DFT results

With r²SCAN, we obtain for Au2Hf (#139) a vibrational entropy S_vib at T = 50 K of 22.8 J/(mol K), a vibrational entropy S_vib at T = 100 K of 58.8 J/(mol K), a vibrational entropy S_vib at T = 200 K of 105.9 J/(mol K), a vibrational entropy S_vib at T = 298 K of 134.7 J/(mol K), a vibrational entropy S_vib at T = 600 K of 186.3 J/(mol K) and a vibrational entropy S_vib at T = 1000 K of 224.4 J/(mol K).